Computed values

tetragonal TaRh2Au [P4/mmm, No. 123] by DFT (r2SCAN) (remark: metallic, and in good metals electrons carry most of the heat) => bulk over shear modulus 2.12, longitudinal sound speed 5.15 km/s, transverse sound speed 2.77 km/s, mean sound speed 3.09 km/s, Debye temperature 371 K, minimum lattice thermal conductivity 0.97 W/(m K)
tetragonal CaPt2O4 [P42/mmc, No. 131] by DFT (r2SCAN) (remark: metallic, and in good metals electrons carry most of the heat) => bulk over shear modulus 2.06, longitudinal sound speed 4.15 km/s, transverse sound speed 2.25 km/s, mean sound speed 2.51 km/s, Debye temperature 316 K, minimum lattice thermal conductivity 0.86 W/(m K)
monoclinic La4Sn2O [P21/m, No. 11] by DFT (r2SCAN) (remark: metallic, and in good metals electrons carry most of the heat) => bulk over shear modulus 2.13, longitudinal sound speed 3.53 km/s, transverse sound speed 1.90 km/s, mean sound speed 2.12 km/s, Debye temperature 202 K, minimum lattice thermal conductivity 0.42 W/(m K)
orthorhombic VNiPt4 [Cmmm, No. 65] by DFT (r2SCAN) (remark: metallic, and in good metals electrons carry most of the heat) => bulk over shear modulus 2.71, longitudinal sound speed 4.63 km/s, transverse sound speed 2.30 km/s, mean sound speed 2.58 km/s, Debye temperature 318 K, minimum lattice thermal conductivity 0.88 W/(m K)
monoclinic Y2Pd3Ag2 [C2/m, No. 12] by DFT (r2SCAN) (remark: metallic, and in good metals electrons carry most of the heat) => bulk over shear modulus 2.79, longitudinal sound speed 4.11 km/s, transverse sound speed 2.02 km/s, mean sound speed 2.27 km/s, Debye temperature 254 K, minimum lattice thermal conductivity 0.64 W/(m K)
Sr6Ge5N2 [Pmmn] by DFT (r2SCAN) (remark: metallic, and in good metals electrons carry most of the heat) => bulk over shear modulus 1.44, longitudinal sound speed 4.51 km/s, transverse sound speed 2.71 km/s, mean sound speed 3.00 km/s, Debye temperature 304 K, minimum lattice thermal conductivity 0.64 W/(m K)
monoclinic ordered FeAs0.5P1.5 [Pm, No. 6] by DFT (r2SCAN) => bulk over shear modulus 1.13, longitudinal sound speed 8.10 km/s, transverse sound speed 5.16 km/s, mean sound speed 5.67 km/s, Debye temperature 715 K, minimum lattice thermal conductivity 1.8 W/(m K)
triclinic Ni4Pt7 [P-1, No. 2] by DFT (r2SCAN) (remark: metallic, and in good metals electrons carry most of the heat) => bulk over shear modulus 2.68, longitudinal sound speed 4.44 km/s, transverse sound speed 2.21 km/s, mean sound speed 2.48 km/s, Debye temperature 307 K, minimum lattice thermal conductivity 0.85 W/(m K)
HfTiC [P3m1] by DFT (r2SCAN) (remark: metallic, and in good metals electrons carry most of the heat) => bulk over shear modulus 2.58, longitudinal sound speed 4.96 km/s, transverse sound speed 2.51 km/s, mean sound speed 2.81 km/s, Debye temperature 340 K, minimum lattice thermal conductivity 0.92 W/(m K)
rhombohedral Ca3Ni8In [R3m, No. 160] by DFT (r2SCAN) (remark: metallic, and in good metals electrons carry most of the heat) => bulk over shear modulus 2.24, longitudinal sound speed 5.19 km/s, transverse sound speed 2.75 km/s, mean sound speed 3.07 km/s, Debye temperature 374 K, minimum lattice thermal conductivity 1.0 W/(m K)
monoclinic Sr2YWO6 [P21/c, No. 14] by r2SCAN+U => bulk over shear modulus 2.18, longitudinal sound speed 5.99 km/s, transverse sound speed 3.20 km/s, mean sound speed 3.57 km/s, Debye temperature 441 K, minimum lattice thermal conductivity 1.2 W/(m K)
IrPt3Sn4 [P2/m] by DFT (r2SCAN) (remark: metallic, and in good metals electrons carry most of the heat) => bulk over shear modulus 2.89, longitudinal sound speed 4.13 km/s, transverse sound speed 2.01 km/s, mean sound speed 2.26 km/s, Debye temperature 247 K, minimum lattice thermal conductivity 0.61 W/(m K)
BaTaAsO6 [P312] by DFT (r2SCAN) => bulk over shear modulus 2.38, longitudinal sound speed 5.20 km/s, transverse sound speed 2.70 km/s, mean sound speed 3.02 km/s, Debye temperature 367 K, minimum lattice thermal conductivity 0.98 W/(m K)
Sr4BiNTe [Cmcm] by r2SCAN+rVV10 => bulk over shear modulus 1.54, longitudinal sound speed 3.84 km/s, transverse sound speed 2.26 km/s, mean sound speed 2.51 km/s, Debye temperature 236 K, minimum lattice thermal conductivity 0.47 W/(m K)
triclinic Mn3O4F2 [P-1, No. 2] by r2SCAN+U => bulk over shear modulus 2.34, longitudinal sound speed 7.60 km/s, transverse sound speed 3.97 km/s, mean sound speed 4.44 km/s, Debye temperature 606 K, minimum lattice thermal conductivity 1.8 W/(m K)
SrRuSn2 [P21/m] by DFT (r2SCAN) (remark: metallic, and in good metals electrons carry most of the heat) => bulk over shear modulus 2.69, longitudinal sound speed 3.96 km/s, transverse sound speed 1.98 km/s, mean sound speed 2.22 km/s, Debye temperature 223 K, minimum lattice thermal conductivity 0.50 W/(m K)